Simulation summary

Task: estimate the r2SCAN meta-GGA result for Na4Pd3IrO8 (C2/m).
Answer: palladium 4d occupation number per atom 8.4, occupied Pd 4d band center relative to the Fermi level -3.39 eV, iridium 5d occupation number per atom 6.7, occupied Ir 5d band center relative to the Fermi level -3.73 eV, oxygen 2p occupation number per atom 5.0 and occupied O 2p band center relative to the Fermi level -4.38 eV

Task: estimate the r2SCAN meta-GGA result for Ag2MgLa (Amm2, orthorhombic).
Answer: lanthanum 5d occupation number per atom 2.5, occupied La 5d band center relative to the Fermi level -1.90 eV, lanthanum 4f occupation number per atom 0.2, occupied La 4f band center relative to the Fermi level -1.93 eV, silver 4d occupation number per atom 9.8 and occupied Ag 4d band center relative to the Fermi level -5.27 eV

Task: estimate the r2SCAN meta-GGA result for V12Ge3P (Pmmm, orthorhombic).
Answer: vanadium 3d occupation number per atom 4.0, occupied V 3d band center relative to the Fermi level -1.51 eV, germanium 4s occupation number per atom 1.3, occupied Ge 4s band center relative to the Fermi level -9.64 eV, germanium 4p occupation number per atom 3.3 and occupied Ge 4p band center relative to the Fermi level -3.59 eV

Task: estimate the r2SCAN+rVV10 result for ordered YSb0.8P0.2 (I4/mmm, tetragonal).
Answer: yttrium 4d occupation number per atom 2.0, antimony 5s occupation number per atom 1.5, occupied Sb 5s band center relative to the Fermi level -9.08 eV, antimony 5p occupation number per atom 3.9, occupied Sb 5p band center relative to the Fermi level -2.22 eV and phosphorus 3p occupation number per atom 4.1

Q: What does r2SCAN meta-GGA give for Mg2GeS4 (Pnma, orthorhombic)?
A: The germanium 4s occupation number per atom is 1.2, the mean energy of the filled germanium 4s states measured from the valence band edge is -9.81 eV, the germanium 4p occupation number per atom is 2.2, the sulfur 3p occupation number per atom is 5.0 and the mean energy of the filled sulfur 3p states measured from the valence band edge is -1.97 eV.

Task: estimate the r2SCAN+rVV10 result for C10H8Br2CdN2 (C2/c).
Answer: carbon 2p occupation number per atom 2.8, mean energy of the filled carbon 2p states measured from the valence band edge -4.88 eV, bromine 4p occupation number per atom 5.7 and mean energy of the filled bromine 4p states measured from the valence band edge -0.84 eV

Q: What does r2SCAN meta-GGA give for SnPd5La2 (I4mm, tetragonal)?
A: The lanthanum 5d occupation number per atom is 1.9, the occupied La 5d band center relative to the Fermi level is -2.97 eV, the lanthanum 4f occupation number per atom is 0.2, the occupied La 4f band center relative to the Fermi level is -2.37 eV, the palladium 4d occupation number per atom is 9.3 and the occupied Pd 4d band center relative to the Fermi level is -3.08 eV.

Task: estimate the r2SCAN meta-GGA result for NbAg3I2F6 (C2/m, monoclinic).
Answer: silver 4d occupation number per atom 9.9, mean energy of the filled silver 4d states measured from the valence band edge -2.38 eV, niobium 4d occupation number per atom 2.2, mean energy of the filled niobium 4d states measured from the valence band edge -6.30 eV, iodine 5p occupation number per atom 5.3 and mean energy of the filled iodine 5p states measured from the valence band edge -2.15 eV

Q: What does r2SCAN+rVV10 give for C4H16ClN8NpO6 (C2/c, monoclinic)?
A: The neptunium 6d occupation number per atom is 1.6, the mean energy of the filled neptunium 6d states measured from the valence band edge is -4.67 eV, the neptunium 5f occupation number per atom is 3.9, the mean energy of the filled neptunium 5f states measured from the valence band edge is -1.37 eV, the carbon 2p occupation number per atom is 1.6 and the mean energy of the filled carbon 2p states measured from the valence band edge is -7.73 eV.

Task: estimate the r2SCAN meta-GGA result for SnAgY2 (Amm2, orthorhombic).
Answer: tin 5p occupation number per atom 3.4 and occupied Sn 5p band center relative to the Fermi level -2.11 eV

Q: What does r2SCAN meta-GGA give for dufrénoysite (Pb2As2S5)?
A: The lead 6s occupation number per atom is 1.9, the mean energy of the filled lead 6s states measured from the valence band edge is -6.85 eV, the lead 6p occupation number per atom is 1.5, the arsenic 4s occupation number per atom is 1.8, the mean energy of the filled arsenic 4s states measured from the valence band edge is -10.25 eV and the arsenic 4p occupation number per atom is 2.7.

Task: estimate the r2SCAN+rVV10 result for C6H7NO3 (P21/m, monoclinic).
Answer: nitrogen 2p occupation number per atom 3.3 and mean energy of the filled nitrogen 2p states measured from the valence band edge -2.77 eV

Task: estimate the r2SCAN meta-GGA result for Pd6MgSb2 (P-62m, hexagonal).
Answer: palladium 4d occupation number per atom 9.5, occupied Pd 4d band center relative to the Fermi level -2.91 eV, antimony 5s occupation number per atom 1.6, occupied Sb 5s band center relative to the Fermi level -10.14 eV, antimony 5p occupation number per atom 3.2 and occupied Sb 5p band center relative to the Fermi level -4.46 eV

Q: What does r2SCAN meta-GGA give for Sn6Au2Ag (C2/m, monoclinic)?
A: The silver 4d occupation number per atom is 9.9, the occupied Ag 4d band center relative to the Fermi level is -4.64 eV, the gold 5d occupation number per atom is 9.6, the occupied Au 5d band center relative to the Fermi level is -5.27 eV, the tin 5s occupation number per atom is 1.6 and the occupied Sn 5s band center relative to the Fermi level is -7.21 eV.

Task: estimate the r2SCAN meta-GGA result for AlZn2Ca (Cmcm, orthorhombic).
Answer: zinc 3d occupation number per atom 10, occupied Zn 3d band center relative to the Fermi level -7.32 eV, aluminum 3p occupation number per atom 3.5 and occupied Al 3p band center relative to the Fermi level -2.21 eV

Task: estimate the r2SCAN meta-GGA result for Al6MgSc5 (Immm, orthorhombic).
Answer: scandium 3d occupation number per atom 2.0, occupied Sc 3d band center relative to the Fermi level -1.89 eV, aluminum 3p occupation number per atom 2.4 and occupied Al 3p band center relative to the Fermi level -2.81 eV

Task: estimate the r2SCAN meta-GGA result for CaLaAu2 (Amm2).
Answer: lanthanum 5d occupation number per atom 2.4, occupied La 5d band center relative to the Fermi level -2.30 eV, lanthanum 4f occupation number per atom 0.2, occupied La 4f band center relative to the Fermi level -2.40 eV, gold 5d occupation number per atom 9.7 and occupied Au 5d band center relative to the Fermi level -4.90 eV

Task: estimate the r2SCAN meta-GGA result for CuFeSb (P4/nmm, tetragonal).
Answer: iron 3d occupation number per atom 6.8, occupied Fe 3d band center relative to the Fermi level -2.86 eV, copper 3d occupation number per atom 9.7, occupied Cu 3d band center relative to the Fermi level -3.32 eV, antimony 5s occupation number per atom 1.7 and occupied Sb 5s band center relative to the Fermi level -9.79 eV

Q: What does r2SCAN meta-GGA give for SrCu2Al5 (Immm)?
A: The copper 3d occupation number per atom is 9.7, the occupied Cu 3d band center relative to the Fermi level is -4.19 eV, the aluminum 3p occupation number per atom is 2.4 and the occupied Al 3p band center relative to the Fermi level is -3.53 eV.

Q: What does r2SCAN meta-GGA give for Cu2Y2Si (C2/c, monoclinic)?
A: The yttrium 4d occupation number per atom is 2.2, the occupied Y 4d band center relative to the Fermi level is -2.26 eV, the copper 3d occupation number per atom is 9.7, the occupied Cu 3d band center relative to the Fermi level is -3.63 eV, the silicon 3p occupation number per atom is 3.4 and the occupied Si 3p band center relative to the Fermi level is -3.07 eV.

Q: What does r2SCAN meta-GGA give for Cu3InTiSe4 (P21/m)?
A: The copper 3d occupation number per atom is 9.7, the mean energy of the filled copper 3d states measured from the valence band edge is -2.35 eV, the indium 5s occupation number per atom is 1.9, the mean energy of the filled indium 5s states measured from the valence band edge is -3.59 eV, the indium 5p occupation number per atom is 0.9 and the titanium 3d occupation number per atom is 2.8.

Q: What does r2SCAN meta-GGA give for CeNbN3 (P21/m)?
A: The nitrogen 2p occupation number per atom is 3.9 and the mean energy of the filled nitrogen 2p states measured from the valence band edge is -2.36 eV.

Q: What does r2SCAN+rVV10 give for CsH2F (Pmmn, orthorhombic)?
A: The cesium 5p occupation number per atom is 5.9, the mean energy of the filled cesium 5p states measured from the valence band edge is -5.56 eV, the hydrogen 1s occupation number per atom is 1.0, the mean energy of the filled hydrogen 1s states measured from the valence band edge is -5.16 eV, the fluorine 2p occupation number per atom is 5.9 and the mean energy of the filled fluorine 2p states measured from the valence band edge is -0.55 eV.

Task: estimate the r2SCAN meta-GGA result for Sc6C3S (P21/m, monoclinic).
Answer: scandium 3d occupation number per atom 1.8, occupied Sc 3d band center relative to the Fermi level -2.39 eV, carbon 2p occupation number per atom 3.5, occupied C 2p band center relative to the Fermi level -2.38 eV, sulfur 3p occupation number per atom 4.8 and occupied S 3p band center relative to the Fermi level -5.16 eV